formula & space group & case & functional & remark & result & experimental value \\
\hline
orthorhombic TeF$_6$ & - & - & r²SCAN+rVV10 & - & ρ 4.17 g/cm3; E$_{compound}$ − E$_{competing}$ phases -575 meV/atom; E$_{coh}$ per atom 3.34 eV atom⁻¹ & TeF6 (phase not stated): density = 4 g/cm³ (82 K) \\
triclinic Li$_5$Ca$_3$GeN$_5$ & #1 & - & r2SCAN & - & ρ 2.76 g/cm3; E$_{compound}$ − E$_{competing}$ phases 60 meV/atom; E$_{coh}$ per atom 3.69 eV atom⁻¹ & - \\
rhombohedral La$_6$WO$_{12}$ & #148 & - & r²SCAN+rVV10 & - & ρ 6.66 g/cm3; E$_{compound}$ − E$_{competing}$ phases -9 meV/atom; E$_{coh}$ per atom 7.11 eV atom⁻¹ & - \\
NaScSe2 & P63/mmc & - & PBEsol & - & ρ 4.124 g/cm3; mean nearest-neighbor separation 2.773 angstrom; a 3.877 angstrom; lattice constant c 13.97 angstrom; avg. NN distance at the Se site (6 neighbors) 2.845 angstrom & - \\
K2HfO3 & Pnma & - & r2SCAN & - & ρ 4.79 g/cm3; E$_{compound}$ − E$_{competing}$ phases 6 meV/atom; E$_{coh}$ per atom 5.50 eV atom⁻¹ & - \\
amorphous Si29B28Al27Zr16 oxynitride with 19% N & - & - & r²SCAN+rVV10 & a learned potential made the glass & mass density 3.005 g/cm3; Young modulus 91.837 GPa; mean cationic coordination number ⟨CN⟩ 4.038; mean bond length 1.755 angstrom; ΔE$_{form}$ -2.605 eV atom⁻¹ & - \\
triclinic Zn$_3$VO$_5$ & #2 & - & r²SCAN+U & - & ρ 5.09 g/cm3; E$_{compound}$ − E$_{competing}$ phases 64 meV/atom & - \\
orthorhombic Ra$_3$Sn & #62 & - & r2SCAN & - & ρ 5.98 g/cm3; E$_{compound}$ − E$_{competing}$ phases 74 meV/atom; E$_{coh}$ per atom 2.31 eV atom⁻¹; density of states at the Fermi energy 0.38 per eV per atom & - \\
Sr2ZnGeS5 & C2/c & - & r2SCAN & - & ρ 3.56 g/cm3; E$_{compound}$ − E$_{competing}$ phases 119 meV/atom; E$_{coh}$ per atom 4.01 eV atom⁻¹ & - \\
HoCo2CuB2 & Cmmm & - & r2SCAN & - & ρ 9.23 g/cm3; density of states at the Fermi energy 0.326 per eV per atom & - \\
Ti4MnInGa2 & Pmmm & - & r2SCAN & - & ρ 6.26 g/cm3; E$_{coh}$ per atom 4.09 eV atom⁻¹; density of states at the Fermi energy 0.75 per eV per atom & - \\
S$_{0.488}$Se$_{0.312}$Ga$_{0.1}$Si$_{0.1}$ glass & - & - & a learned potential & - & mass density 2.865 g/cm3; total atom concentration 34.454 atoms/nm³; average CN 2.440 & - \\
delafossite CuFeO$_2$ & #166 & - & r²SCAN+rVV10 & - & ρ 5.62 g/cm3; E$_{compound}$ − E$_{competing}$ phases 43 meV/atom; E$_{coh}$ per atom 4.92 eV atom⁻¹ & density = 5.41 g/cm³ (delafossite, natural mineral) \\
Se$_{0.51}$Sb$_{0.24}$As$_{0.17}$Te$_{0.08}$ glass & - & - & r²SCAN+rVV10 & a learned potential made the glass & mass density 5.03 g/cm3 & - \\
BaSnF6 & R-3 & - & r²SCAN+rVV10 & - & ρ 5.40 g/cm3; E$_{compound}$ − E$_{competing}$ phases -121 meV/atom; E$_{coh}$ per atom 4.77 eV atom⁻¹ & - \\
Sr3CaFe4O12 & Amm2 & - & r²SCAN+U & - & ρ 5.30 g/cm3 & - \\
trigonal Al$_2$WSiON$_4$ & #156 & - & r²SCAN+rVV10 & - & ρ 6.37 g/cm3; E$_{compound}$ − E$_{competing}$ phases 83 meV/atom; E$_{coh}$ per atom 6.32 eV atom⁻¹ & - \\
Al$_{0.94}$Y$_{0.06}$O$_x$ glass & - & - & r²SCAN+rVV10 & a learned potential made the glass & mass density 3.311 g/cm3; Young modulus 159.375 GPa; mean cationic coordination number ⟨CN⟩ 4.704; mean bond length 1.846 angstrom; ΔE$_{form}$ -3.267 eV atom⁻¹ & - \\
tetragonal Pd$_4$Sn$_3$ & #139 & - & r2SCAN & elastically unstable & ρ 10.4 g/cm3 & - \\
Te$_{0.44}$Ge$_{0.38}$S$_{0.18}$ glass & - & - & a learned potential & - & mass density 4.748 g/cm3; total atom concentration 31.935 atoms/nm³; average CN 2.825 & - \\
amorphous Ta55Hf27Zr10Nb8 oxide & - & - & r²SCAN+rVV10 & a learned potential made the glass & mass density 7.45 g/cm3 & - \\
cubic Mn$_7$Co & #229 & - & r2SCAN & - & ρ 6.58 g/cm3; E$_{compound}$ − E$_{competing}$ phases 66 meV/atom; E$_{coh}$ per atom 3.43 eV atom⁻¹; density of states at the Fermi energy 0.84 per eV per atom & - \\
orthorhombic LaYMgO$_4$ & #19 & - & r2SCAN & - & ρ 5.59 g/cm3; E$_{coh}$ per atom 6.48 eV atom⁻¹ & - \\
trigonal Sn$_2$GeTe$_3$ & #156 & - & r²SCAN+rVV10 & - & ρ 6.33 g/cm3; E$_{compound}$ − E$_{competing}$ phases 20 meV/atom; E$_{coh}$ per atom 3.28 eV atom⁻¹ & - \\
cubic CeGa & #221 & - & PBEsol & - & ρ 7.594 g/cm3; mean nearest-neighbor separation 3.100 angstrom; a 3.580 angstrom; shortest interatomic distance involving Ga 3.100 angstrom & - \\
orthorhombic TiGeO$_4$ & #65 & - & r2SCAN & - & ρ 5.13 g/cm3; E$_{compound}$ − E$_{competing}$ phases 14 meV/atom & - \\
orthorhombic LiCaN & #62 & without spin polarization & r2SCAN & - & ρ 2.40 g/cm3; E$_{coh}$ per atom 3.57 eV atom⁻¹ & - \\
monoclinic TlIn$_4$Cl$_2$Br$_3$ & #12 & - & r2SCAN & - & ρ 4.638 g/cm3; mean nearest-neighbor separation 3.218 angstrom; a 15.41 angstrom; lattice constant b 4.634 angstrom; lattice constant c 11.20 angstrom; β angle of the conventional unit cell 119.3 ° & - \\
monoclinic Re$_3$S$_3$SeTe$_2$ & #8 & - & r²SCAN+D3(BJ) & - & ρ 8.700 g/cm3; mean nearest-neighbor separation 2.452 angstrom; a 5.576 angstrom; lattice constant b 10.36 angstrom; lattice constant c 6.774 angstrom; β angle of the conventional unit cell 105.2 ° & - \\
orthorhombic Cu$_3$Sb$_2$ & #62 & - & PBEsol & - & ρ 8.31 g/cm3; density of states at the Fermi energy 0.32 per eV per atom & - \\
triclinic IrSi$_3$As$_3$ & #1 & - & r2SCAN & - & ρ 6.38 g/cm3; E$_{coh}$ per atom 4.48 eV atom⁻¹ & - \\
tetragonal Ba$_5$Sb$_2$O$_2$ & #123 & - & r²SCAN+rVV10 & - & ρ 5.36 g/cm3; E$_{compound}$ − E$_{competing}$ phases 42 meV/atom; E$_{coh}$ per atom 4.49 eV atom⁻¹ & - \\